DFT results

We ran r2SCAN+rVV10 on triclinic In₈CAs₇HS₃₁ in P1, triclinic and found that its conventional cell volume (Z = 1) is 1202 Å³ and its volume per atom is 25.05 Å³.
We ran r2SCAN+U on orthorhombic U₂MnO₆ in Immm, orthorhombic and found that its unit cell volume is 223.7 Å³ and its number of formula units Z is 2.
We ran r²SCAN on tetragonal Al₃Ga₂Sb₅ in I4̄m2, tetragonal and found that its conventional cell volume is 584.6 Å³ and its number of formula units Z is 2.
We ran r²SCAN on Nb3SbH in P42/mmc and found that its unit cell volume is 152.8 Å³, its number of formula units Z is 2 and its volume per atom is 15.28 Å³.